With r²SCAN+U, we obtain for Ba2BiMnO6 (Fm-3m) a magnetic moment per formula unit of 0.00 μB.

With LDA, we obtain for 1T-CrSe2 a magnetic moment per formula unit of 2.17 μB.

Calculations on InMnScSe3 (Cmcm) with HSE06 (remark: not the ground state) yield a magnetic moment per formula unit of 5.00 μB.

With r2SCAN, we obtain for Ni3V (Pmmn) a magnetic moment per formula unit of 0.00 μB.

With SCAN+rVV10, we obtain for Mn2SmSn2 (I4/mmm) (remark: another spin order may be lower) a magnetic moment per formula unit of 5.84 μB.

Calculations on Ag2Ca (Imma) with r2SCAN yield a magnetic moment per formula unit of 0.00 μB.

Calculations on Lu2Te3 (R-3m) with HSE06+D3 yield a magnetic moment per formula unit of 0.00 μB.

Calculations on FeCo2Si3 (P212121) with r2SCAN (remark: the magnetic order is undecided) yield a magnetic moment per formula unit of 2.00 μB.

With r2SCAN, we obtain for CoMnMoSc (P4mm) (remark: another spin order may be lower) a magnetic moment per formula unit of 2.95 μB.

Calculations on Ti2CuSb3 (P-4m2) with r2SCAN (remark: the magnetic order is undecided) yield a magnetic moment per formula unit of 0.49 μB.

Calculations on Fe2O14P4Pb (P-1) with r²SCAN+U yield a magnetic moment per formula unit of 0.00 μB.

Calculations on Cd9Hg2 (P-6m2) with r²SCAN+rVV10 yield a magnetic moment per formula unit of 0.00 μB.

Calculations on Cl3Ga8H3P8 (C2/m) with r²SCAN+rVV10 yield a magnetic moment per formula unit of 0.00 μB.

Calculations on Cr2TiNbO8 (Imm2) with PBE+U yield a magnetic moment per formula unit of 5.00 μB.

With HSE06, we obtain for Lu2Mo4O15 (P21/c) a magnetic moment per formula unit of 0.00 μB.

Calculations on AlInTe4Tl2 (P4/nbm) with r²SCAN+rVV10 yield a magnetic moment per formula unit of 0.00 μB.